Computed values

crystal & space group & case & functional & remark & result \\
\hline
GaCr(BO3)2 & R-3 & - & r2SCAN+U and HSE06 & - & static dielectric constant κ 9 \\
monoclinic Mn(SO$_{4}$)F & C2/c & - & r2SCAN+U & - & net magnetization 0.0 μ_B/atom \\
hexagonal Sc$_{3}$CoGa$_{5}$ & P-62m & dilute-limit Ir incorporation & r²SCAN & it replaces Co & enthalpy of solution at saturation 0.04 eV; misfit volume ΔV 6.3 Å³ per solute atom \\
tetragonal HfNbRu$_{2}$ & P4/mmm & - & r²SCAN & - & J$_{s}$ 0.041 T; spin polarization at the Fermi level 29 % \\
rhombohedral Y$_{3}$Mg$_{2}$TiS$_{8}$ & R-3m & - & r²SCAN & - & effective mass of electrons 1.00 m0 \\
orthorhombic WMoC$_{2}$ & Amm2 & - & AM05 & - & average DOS within approximately ±0.2 eV of the Fermi level 0.190 states/eV per atom \\
tetragonal LaPdGeSi$_{2}$ & I4mm & - & r²SCAN & - & EFG V$_{zz}$ (La) 0.44 ×10²¹ V/m²; electric field gradient asymmetry η at the lanthanum nucleus 0.00; size of the La NMR quadrupolar coupling C$_{Q}$ 2.19 MHz; maximum lanthanum nuclear quadrupole resonance (NQR) frequency 0.469 MHz; EFG V$_{zz}$ (Pd) -0.03 ×10²¹ V/m²; EFG V$_{zz}$ (Ge) -3.80 ×10²¹ V/m² \\
triclinic NH$_{4}$InCl$_{3}$ & P1 & - & r2SCAN+rVV10 & - & distance to the convex hull 17 meV atom⁻¹; E$_{coh}$ 3.19 eV/atom; volumetric mass density 2.54 g/cm^3 \\
monoclinic TlAcTiS$_{4}$ & P2$_{1}$/m & - & r2SCAN+rVV10 & - & average Bader volume of Tl 31.3 Å^3; average Bader volume of Ac 24.5 Å^3; average Bader volume of Ti 9.9 Å^3; average Bader volume of S 31.7 Å^3 \\
orthorhombic Sc$_{6}$IrCo$_{5}$ & Cmmm & +3% uniaxial strain along [001] & SevenNet-0 (machine-learned potential) & - & average volume per atom 16 Å^3/atom \\
CaSiAs2 & I-42d & - & PET-OMat-S (machine-learned potential) & - & min. optical phonon freq. at Γ (imag. as negative) 60.71 cm⁻¹ \\
orthorhombic FePt$_{2}$ & Immm & - & r²SCAN & - & Fe-3d N(E$_{F}$) per eV per Fe atom 0.59; Pt-5d N(E$_{F}$) per eV per Pt atom 0.43 \\